Calculated properties

According to rev-vdW-DF2, Na2SO3 in P-3 has a conventional cell volume of 158.5 Å³, a number of formula units Z of 2 and a volume per atom of 13.21 Å³.
At the PET-MAD-S 1.6+D3(BJ) (machine-learned potential) level, Ca4TeSe3 in R-3m shows a unit cell volume (hexagonal axes) of 651.4 Å³ and a number of formula units Z of 3.
According to CHGNet 0.3.0 (machine-learned potential), Ti5Si3C in P63/mcm has a unit cell volume (Z = 2) of 254.1 Å³ and a volume per atom of 14.12 Å³.
At the HISS level, Sr2PN in Cm (remark: doubtful: it relaxed to a cell whose proportions differ from the given one's by over 8%) shows a volume of the conventional unit cell of 426.0 Å³ and a number of formula units Z of 4.
According to r2SCAN meta-GGA, Ni2ZnAl in P4/mmm has a unit-cell volume of 46.60 Å³, a number of atoms in the cell of 4 and a volume per atom of 11.65 Å³.
According to HSE06 hybrid DFT, Au4Ag3In2 in C2/m has a unit cell volume of 331.4 Å³ and a number of formula units Z of 2.
At the DFT (PBE) level, Ni3Cu3Sn2 in P-6m2 shows a unit cell volume of 112.7 Å³ and a number of atoms in the cell of 8.
According to optPBE-vdW, ScMnGe in P4/nmm has a unit cell volume (Z = 2) of 100.5 Å³.
At the PBE+D3(BJ) level, 1T-TaS2 in P-3m1 shows a conventional cell volume of 55.37 Å³ and a number of formula units Z of 1.
According to DFT (PBEsol), Mg2SnTe3 in P-3m1 has a unit cell volume (Z = 1) of 166.3 Å³.
At the r2SCAN meta-GGA level, Ca2SiS4 in Pnma shows a volume of the unit cell of 691.9 Å³ and a number of atoms in the cell of 28.
At the AM05 level, Mg2SbAsTe4Br2 in Cm shows a conventional cell volume (20 atoms) of 624.5 Å³.